Computed values

When BaAgIn3 (I4mm) is calculated with r²SCAN, the volume is 28.3 Å³ per atom.

We ran r2SCAN+rVV10 on C3H4KN3O4 (No. 12) and found that its mean Bader charge on potassium atoms is 0.89 e, its mean Bader charge on carbon atoms is 1.96 e, its mean Bader charge on oxygen atoms is -1.26 e, its mean Bader charge on nitrogen atoms is -1.34 e and its mean Bader charge on hydrogen atoms is 0.58 e.